compound, symmetry, functional, result
SnWO₅, #26, PET-OMAD-S (machine-learned potential), unit cell volume 221.5 Å³; number of atoms in the cell 14
Fe₃GaSn₂, #191, r2SCAN, unit cell volume 102.9 Å³; number of atoms in the cell 6
Pd₈Cu, #139, PBEsol, unit cell volume (Z = 2) 256.2 Å³
C11b Cr2Al, I4/mmm, LDA, unit cell volume 71.53 Å³; number of formula units Z 2
Ag₃InTiSe₄, #215, LDA, unit cell volume 235.1 Å³; number of atoms in the cell 9
Sr5SnSe6, C2/m, PBEsol, unit cell volume (Z = 2) 706.1 Å³
UAu2, Cmmm, PET-OMat-S (machine-learned potential), unit cell volume (6 atoms) 124.0 Å³
MnReF₆, #146, r²SCAN+U, "unit cell volume (hexagonal axes, 24 atoms) 362.2 Å³; volume per atom 15.09 Å³"
MoGa₃, #221, r2SCAN, unit cell volume (4 atoms) 61.37 Å³; volume per atom 15.34 Å³
RaPbSO₆, #149, PET-MAD-S 1.6 (machine-learned potential), unit cell volume (Z = 1) 135.7 Å³; volume per atom 15.08 Å³
Mn₃FeNi₁₂, #123, SevenNet-l3i5 (machine-learned potential), unit cell volume 179.4 Å³; number of atoms in the cell 16; volume per atom 11.22 Å³
Cs₃TlO₃, #12, r²SCAN+rVV10, unit cell volume 703.4 Å³; number of atoms in the cell 28